tetragonal cesium lithium lead chloride CsLi<sub>2</sub>PbCl<sub>5</sub> in P4/mmm, no. 123 was studied in r2SCAN+rVV10, where its cell volume equals 222.9 Å³ and its number of atoms in the cell equals 9.
Within MS2, cubic intermetallic LiNiAl<sub>2</sub> in Fm-3m, no. 225 is found to have a cell volume of 200.0 Å³ and a number of formula units Z of 4.
NaAlSiS4 in I-4 was studied in HSE06, where its cell volume (14 atoms) equals 331.7 Å³.
Within r²SCAN, monoclinic magnesium gallium antimonide Mg<sub>3</sub>GaSb<sub>3</sub> in P2/m, no. 10 is found to have a cell volume of 414.8 Å³, a number of atoms in the cell of 14 and a volume per atom of 29.63 Å³.
Within r²SCAN, NaCl-type ytterbium(III) phosphide is found to have a cell volume of 176.3 Å³, a number of formula units Z of 4 and a volume per atom of 22.04 Å³.
trigonal magnesium zinc oxide MgZnO<sub>2</sub> in P3m1, no. 156 was studied in CHGNet 0.3.0 (machine-learned potential), where its cell volume (4 atoms) equals 49.29 Å³.
orthorhombic barium calcium sulfide Ba<sub>2</sub>CaS<sub>3</sub> in Immm, no. 71 was studied in PBEsol, where its cell volume (12 atoms) equals 346.4 Å³.
Within LDA, hexagonal ScBN<sub>2</sub> in P-6m2, no. 187 is found to have a cell volume of 50.91 Å³ and a number of formula units Z of 1.
monoclinic niobium molybdenum arsenide NbMoAs<sub>2</sub> in Pc, no. 7 was studied in PET-MAD-S 1.6 (machine-learned potential), where its cell volume (8 atoms) equals 134.9 Å³ and its volume per atom equals 16.86 Å³.
double perovskite CrMnLa<sub>2</sub>O<sub>6</sub> was studied in r²SCAN, where its cell volume equals 238.6 Å³, its number of formula units Z equals 2 and its volume per atom equals 11.93 Å³.
monoclinic Mg<sub>4</sub>ZnSe<sub>2</sub>Te<sub>3</sub> in C2/m, no. 12 was studied in PET-OMat-S (machine-learned potential), where its cell volume equals 493.1 Å³ and its number of atoms in the cell equals 20.
Within r²SCAN, orthorhombic intermetallic NiRh<sub>5</sub>Pt<sub>6</sub> in Immm, no. 71 is found to have a cell volume of 344.6 Å³, a number of formula units Z of 2 and a volume per atom of 14.36 Å³.